DFT results

## AlGaAs2(001) contacted by erbium dihydride
r2SCAN results
specific interfacial energy: -0.04 J/m²

## indium arsenide (110) contacted by zirconium digermanide
r2SCAN results
specific interfacial energy: 0.18 J/m²

## cadmium sulfide (000-1) contacted by cobalt disilicide
r2SCAN results
specific interfacial energy: 1.60 J/m²

## germanium(100) contacted by Nb2AlC
r2SCAN results
specific interfacial energy: 0.76 J/m²

## cadmium telluride (110) contacted by tantalum disilicide
r2SCAN results
specific interfacial energy: 1.55 J/m²

## aluminum nitride (10-10) contacted by scandium
r2SCAN results
specific interfacial energy: 0.29 J/m²

## aluminum antimonide (001) contacted by lutetium
r2SCAN results
specific interfacial energy: -1.38 J/m²

## AlGaN2(10-10) contacted by Ti3Pd5
r2SCAN results
specific interfacial energy: 0.42 J/m²

## NiSi2 on Si(001), with segregated Cl
r2SCAN results
specific interfacial energy: 0.60 J/m²

## ErPt2 on AlN(0001)
r2SCAN results
specific interfacial energy: 1.57 J/m²

## Ti2AlC on InAs(001)
r2SCAN results
specific interfacial energy: -0.246 J/m²

## SiGe(110) contacted by platinum
r2SCAN results
specific interfacial energy: -3.43 J/m²

## silicon(111) contacted by Y5Si3
r2SCAN results
specific interfacial energy: 0.47 J/m²

## Nb3Ir on InGaAs2(001)
r2SCAN results
specific interfacial energy: 0.62 J/m²

## ScSi on GaAs(110)
r2SCAN results
specific interfacial energy: -0.38 J/m²

## silicon(111) contacted by palladium
r2SCAN results
specific interfacial energy: -4.49 J/m²

## Dy on Ga2AsP(110)
r2SCAN results
specific interfacial energy: -2.95 J/m²

## gallium phosphide (110) contacted by gallium
r2SCAN results
specific interfacial energy: 0.822 J/m²

## c-BN(001) contacted by VIr
r2SCAN results
specific interfacial energy: 3.36 J/m²

## gallium arsenide (100) contacted by Sc5Sn3
r2SCAN results
specific interfacial energy: -0.60 J/m²

## 6H-SiC(000-1) contacted by HfOs
r2SCAN results
specific interfacial energy: 2.63 J/m²

## Ca on In2AsP(110)
r2SCAN results
specific interfacial energy: -3.47 J/m²

## HfRh on InP(001)
r2SCAN results
specific interfacial energy: 0.15 J/m²

## germanium(111) contacted by ScPd2Ga
r2SCAN results
specific interfacial energy: 0.18 J/m²

## gallium antimonide (100) contacted by tin
r2SCAN results
specific interfacial energy: 0.14 J/m²

## diamond(111) contacted by LaPd3
r2SCAN results
specific interfacial energy: 3.60 J/m²

## Hf2Ni on β-Ga2O3(100)
r2SCAN results
specific interfacial energy: -3.64 J/m²

## aluminum nitride (000-1) contacted by tantalum
r2SCAN results
specific interfacial energy: 1.99 J/m²

## gallium phosphide (110) contacted by aluminum
r2SCAN results
specific interfacial energy: 0.48 J/m²

## c-BN(001) contacted by cobalt disilicide
r2SCAN results
specific interfacial energy: 3.26 J/m²

## ScCu2Ga on InP(001)
r2SCAN results
specific interfacial energy: -0.14 J/m²

## silicon(111) contacted by dinickel silicide, with Sb segregated at the interface
r2SCAN results
specific interfacial energy: 0.82 J/m²